{"formula": "BaNi", "sg": "P63/mmc", "xc": "r2SCAN+rVV10", "remark": "metallic, and in good metals electrons carry most of the heat", "ratio of bulk to shear moduli (K/G)": 3.43, "longitudinal wave velocity [km/s]": 2.41, "transverse acoustic velocity [km/s]": 1.11, "Debye sound velocity vD [km/s]": 1.25, "θ_Debye [K]": 117, "amorphous limit of the lattice thermal conductivity [W/m-K]": 0.26}
{"formula": "CeSi2", "sg": "I41/amd", "xc": "r²SCAN", "remark": "metallic, and in good metals electrons carry most of the heat", "ratio of bulk to shear moduli (K/G)": 2.12, "longitudinal wave velocity [km/s]": 4.94, "transverse acoustic velocity [km/s]": 2.66, "Debye sound velocity vD [km/s]": 2.97, "θ_Debye [K]": 324, "amorphous limit of the lattice thermal conductivity [W/m-K]": 0.77}